tetragonal VPd₅Au₂ (I4/mmm) | DFT (PBEsol) | C33: 253.1 GPa | C44: 85.16 GPa | Poisson's ratio from the Hill-averaged bulk and shear moduli: 0.349 | longitudinal sound velocity vl (polycrystalline): 4.629 km/s | shear sound speed (polycrystalline): 2.228 km/s | Debye temperature from elastic constants: 303.0 K
cubic RbBH₄ (F4̄3m) | r²SCAN+rVV10 | C33: 40.5 GPa | C44: 5.9 GPa | C66: 5.9 GPa